DFT results

TaV$_{2}$Pt (P4$_{2}$/mmc, No. 131) | r2SCAN | colour CIELAB (L*): 84 | colour CIELAB (a*): -1 | colour CIELAB (b*): 2 | colour CIELAB (C*): 2
CuAu8Zn2 (C2/m) | r2SCAN | states at the Fermi level per eV per atom of its element (Cu 3d): 0.12 | states at the Fermi level per eV per atom of its element (Au 5d): 0.071 | states at the Fermi level per eV per atom of its element (Zn 3d): 0.005
chalcopyrite AgAlSe$_{2}$, Mg substitutional on Al (Mg$_{Al}$) | r2SCAN with HSE06 band edges | unpaired electrons (charge 0): 1 | unpaired electrons (charge -1): 0.00
Sc5ZrAl4 (P4/mmm) | r2SCAN | net moment: 0.0 μB per atom
ordered TaVGe$_{0.5}$Si$_{0.5}$ (P4mm, No. 99) | HSE06 | lowest optical phonon at the zone centre (negative if imaginary): 97.29 cm⁻¹
SrNi2F6 (P-31m) | HSE06 with independent particles | Abbe number on HSE06's bands: 89.2 | electronic permittivity by independent particles on HSE06's bands: 2.13 | absorption coefficient at 248 nm on HSE06's bands: 0 per μm
Mg$_{2}$ZnMoO$_{6}$ (R3, No. 146) | r2SCAN | electron density of states mass: 5.7 m_e | effective density of conduction states at 300 K: 3.4e+20 per cm³ | distance to the next conduction band: 0.26 eV | hole mass: 1.9 m_e | hole density of states mass: 3.6 m_e | effective density of valence states at 300 K: 1.7e+20 per cm³
Li$_{2}$ScHfPd$_{2}$In$_{2}$ (P$\bar{4}$m2, No. 115) | r2SCAN | resistivity times mean free path along worst axis: 27.6 ×10⁻¹⁶ Ω m²
LaSc$_{3}$Te$_{6}$ (P2$_{1}$/m, No. 11) | r2SCAN+rVV10 shifted to the HSE06 gap | calculated onset above band gap: 0.52 eV | onset of direct absorption at 10 per μm: 1.84 eV | direct absorption at 589 nm: 20 per μm | efficiency of an ideal solar cell 0.5 μm thick by direct absorption: 11.6 %
ordered In$_{0.5}$Ga$_{0.25}$Al$_{0.25}$P (Pm, No. 6), uniaxially strained by -3% along [010] | PET-OMAD-S (machine-learned potential) | lowest optical phonon at the zone centre (negative if imaginary): 48.29 cm⁻¹
Sc$_{11}$Mg$_{9}$Ag$_{4}$ (Cmmm, No. 65) | r2SCAN | electrons per atom (filled shells, Sc 3d): 2.0 | band centre from the Fermi level (filled shells, Sc 3d): -1.08 eV | electrons per atom (filled shells, Ag 4d): 9.7 | band centre from the Fermi level (filled shells, Ag 4d): -5.58 eV
YZrTe3 (C2/m) | r2SCAN+rVV10 | energy of formation: -1.3 eV per atom
HfRuAl$_{2}$ (F$\bar{4}$3m, No. 216), same cell size and shape as TiRuAl$_{2}$ | MN12-SX | calculated band gap: 0.7 eV
Cs$_{3}$DyY$_{2}$Se$_{6}$ (C2/m, No. 12) | HSE06 (remark: 4f levels left out) | calculated band gap: 2.6 eV
CaHBr$_{2}$ (C2/m, No. 12) | r2SCAN+rVV10 shifted to the HSE06 gap | refractive index at long wavelengths: 1.72 | electronic permittivity: 2.97 | refractive index at 589 nm: 1.75 | birefringence at long wavelengths: 0.050 | birefringence at 589 nm: 0.053 | Abbe number: 37
YZnAsO (P4/nmm), As vacancy | r2SCAN with HSE06 band edges (remark: further charges may be stable) | zero phonon line (hole capture at charge -1): 1.07 eV | relaxation energy (hole capture at charge -1): 0.75 eV